With DFT-PBEsol, we obtain for LuFrSe2 (P63/mmc) a unit cell volume (8 atoms) of 245.6 Å³.

Calculations on hexagonal WSi2 (P6222) with DFT-PBEsol yield a unit cell volume of 119.7 Å³ and a number of atoms in the cell of 9.

With DFT-r2SCAN, we obtain for GaGe2Si4As (C2/m) a unit cell volume of 686.4 Å³, a number of atoms in the cell of 32 and a volume per atom of 21.45 Å³.

Calculations on PbSnSeTe (R3m) with r2SCAN+rVV10 yield a unit cell volume (hexagonal axes) of 727.3 Å³ and a number of atoms in the cell of 24.